r²SCAN+rVV10 with HSE06 band edges predicts that an Ir-on-Mo substitution in molybdenite (molybdenum disulfide) (P6_3/mmc) has a transition level above valence band (+1/0) of 0.58 eV, a transition level below conduction band (+1/0) of 0.90 eV, a transition level above valence band (0/-1) of 0.83 eV and a transition level below conduction band (0/-1) of 0.64 eV.
r²SCAN+rVV10 gives C2H6K3O8P (P-1) a gap slope with pressure of 95.9 meV/GPa, a computed gap slope with log volume of -2.82 eV, a computed least direct gap slope with log volume of -2.95 eV and a hydrostatic bulk modulus of 29.4 GPa.
HSE06 predicts that Pt3Au2 (P-3m1) has a volume of 16.1 Å³/atom.
r²SCAN gives CeGa6 (P4/nbm) a reflectance (450 nm) of 62 %, a reflectance (550 nm) of 61 %, a reflectance (633 nm) of 59 % and a reflectance (650 nm) of 58 %.